- hexagonal C(0001) on a trigonal AlPO₄(0001) substrate: r²SCAN+rVV10 with HSE06 band edges (remark: this method failed a lab check: a barrier's change between two metals on one substrate) n-type Schottky barrier 1.19 eV, p-type Schottky barrier 6.65 eV
- RhPb₂–3C-SiC(001) interface: r²SCAN with HSE06 band edges (remark: this method failed its lab check) n-type Schottky barrier 0.78 eV, p-type Schottky barrier 1.44 eV
- Ag₃Sn–SiGe(110) interface: r²SCAN with HSE06 band edges (remark: this method failed its lab check) n-type Schottky barrier 0.78 eV, p-type Schottky barrier 0.25 eV
- Cr3Si on GaAs(001): r²SCAN with HSE06 band edges (remark: this method failed a lab check: a barrier's change between two contacts on one III–V crystal; this method failed a lab check: a barrier's change between two nitrides or other such compounds on Si or Ge) n-type Schottky barrier 0.52 eV, p-type Schottky barrier 0.71 eV
- ScH₂–Cd₂SeTe(001) interface: r²SCAN with HSE06 band edges (remark: this method failed its lab check) n-type Schottky barrier -0.07 eV, p-type Schottky barrier 1.17 eV
- ScSi on BAs(001): r²SCAN with HSE06 band edges (remark: this method failed a lab check: a barrier's change between two contacts on one III–V crystal; this method failed a lab check: a barrier's change between two nitrides or other such compounds on Si or Ge) n-type Schottky barrier 1.08 eV, p-type Schottky barrier 0.680 eV
- orthorhombic IrGe(001) on a monoclinic Gd₃BiO₃(001) substrate: r²SCAN+rVV10 with HSE06 band edges (remark: this method failed a lab check: a barrier's change between two metals on one substrate; 4f levels left out) n-type Schottky barrier 1.04 eV, p-type Schottky barrier -0.421 eV
- Cu(111)/YAlO₃(001) stack: r²SCAN+rVV10 with HSE06 band edges n-type Schottky barrier 3.36 eV
- cubic ZrN(100) on a hexagonal MoSe₂(0001) substrate: r²SCAN+rVV10 with HSE06 band edges (remark: this method failed a lab check: a barrier's change between two metals on one substrate) n-type Schottky barrier 0.367 eV, p-type Schottky barrier 1.03 eV
- fcc Cu(111) on a cubic SrS(100) substrate: r²SCAN+rVV10 with HSE06 band edges (remark: this method failed a lab check: a barrier's change between two metals on one substrate) n-type Schottky barrier 0.925 eV, p-type Schottky barrier 2.49 eV
- cubic YPt₃(100) on a rock-salt LiI(100) substrate, fit 2: r²SCAN+rVV10 with HSE06 band edges (remark: this method failed a lab check: a barrier's change between two metals on one substrate) n-type Schottky barrier 2.32 eV, p-type Schottky barrier 2.64 eV
- tetragonal HfSiS(001) on a cubic GaP(100) substrate: r²SCAN+rVV10 with HSE06 band edges (remark: this method failed a lab check: a barrier's change between two metals on one substrate) n-type Schottky barrier 2.05 eV, p-type Schottky barrier 0.16 eV
- Fm-3m Ag(111) on Fm-3m Rb2Te(111): r²SCAN+rVV10 with HSE06 band edges (remark: this method failed a lab check: a barrier's change between two metals on one substrate) n-type Schottky barrier 0.498 eV, p-type Schottky barrier 2.02 eV
- Pd(001)/Ta₂O₅(111) stack: r²SCAN+rVV10 with HSE06 band edges n-type Schottky barrier 1.58 eV
- Zr₂Si–Si(001) interface, with interfacial P: r²SCAN with HSE06 band edges (remark: this method failed its lab check) n-type Schottky barrier 0.35 eV, p-type Schottky barrier 0.77 eV
- orthorhombic Ag₃Sn(001) on a cubic Si(100) substrate: r²SCAN+rVV10 with HSE06 band edges (remark: this method failed a lab check: a barrier's change between two metals on one substrate) n-type Schottky barrier 0.616 eV, p-type Schottky barrier 0.500 eV
- amorphous Hf0.7Al0.3O1.13N0.48 on monolayer MoTe2: r²SCAN with hybrid band edges (remark: a learned potential made the glass; this method failed its lab check) electron barrier height 1.468 eV, hole barrier height 1.733 eV
- NbS–AlGaSb₂(110) interface: r²SCAN with HSE06 band edges (remark: this method failed its lab check) n-type Schottky barrier 0.78 eV, p-type Schottky barrier 0.06 eV
- cubic ScSe(100) on a monoclinic B₄C(010) substrate: r²SCAN+rVV10 with HSE06 band edges (remark: this method failed a lab check: a barrier's change between two metals on one substrate) n-type Schottky barrier 2.28 eV, p-type Schottky barrier 1.50 eV
- V₃Rh–Si(110) interface: r²SCAN with HSE06 band edges (remark: this method failed its lab check) n-type Schottky barrier 0.60 eV, p-type Schottky barrier 0.52 eV
- Cu₂Sb–N-terminated diamond(001) interface: r²SCAN with HSE06 band edges (remark: this method failed its lab check) n-type Schottky barrier 3.27 eV, p-type Schottky barrier 2.03 eV
- Nb₃Pb–c-BN(001) interface: r²SCAN with HSE06 band edges (remark: this method failed its lab check) n-type Schottky barrier 3.46 eV, p-type Schottky barrier 2.32 eV
- tetragonal Zr₉S₂(001) on a cubic RuSi(100) substrate: r²SCAN+rVV10 with HSE06 band edges (remark: this method failed a lab check: a barrier's change between two metals on one substrate) n-type Schottky barrier 0.43 eV, p-type Schottky barrier 0.27 eV
- monolayer MoSi2N4 on Ti(10-11): r²SCAN+rVV10 with HSE06 band edges (remark: this method failed a lab check: a barrier's change between two contacts, against spectra) n-type Schottky barrier -0.035 eV, p-type Schottky barrier 2.412 eV
- FeSn–GaN(0001) interface: r²SCAN with HSE06 band edges (remark: this method failed its lab check) n-type Schottky barrier 0.84 eV, p-type Schottky barrier 2.31 eV
- Fd-3m TiW(100) [bcc (100)] on P4mm BaTiO3(100): r²SCAN+rVV10 with HSE06 band edges (remark: this method failed a lab check: a barrier's change between two metals on one substrate) n-type Schottky barrier 0.19 eV, p-type Schottky barrier 3.10 eV
- Mg on Ga2AsP(110): r²SCAN with HSE06 band edges (remark: this method failed a lab check: a barrier's change between two contacts on one III–V crystal; this method failed a lab check: a barrier's change between two nitrides or other such compounds on Si or Ge) n-type Schottky barrier 1.03 eV, p-type Schottky barrier 0.78 eV
- P4/mmm MnIr(112) on P-4m2 HgCdTe2(112) [zincblende (110)]: r²SCAN+rVV10 with HSE06 band edges (remark: this method failed a lab check: a barrier's change between two metals on one substrate) n-type Schottky barrier -0.41 eV, p-type Schottky barrier 0.84 eV
- TiAl(101)/ScN(001) stack: r²SCAN+rVV10 with HSE06 band edges n-type Schottky barrier -0.50 eV
- Be on BP(001): r²SCAN with HSE06 band edges (remark: this method failed a lab check: a barrier's change between two contacts on one III–V crystal; this method failed a lab check: a barrier's change between two nitrides or other such compounds on Si or Ge) n-type Schottky barrier 0.912 eV, p-type Schottky barrier 1.04 eV
- Ru₂Si–ZnO(0001) interface: r²SCAN with HSE06 band edges (remark: this method failed its lab check) n-type Schottky barrier -0.55 eV, p-type Schottky barrier 3.05 eV
- cubic SrHg(100) on a cubic C(100) substrate: r²SCAN+rVV10 with HSE06 band edges (remark: this method failed a lab check: a barrier's change between two metals on one substrate) n-type Schottky barrier 3.98 eV, p-type Schottky barrier 1.33 eV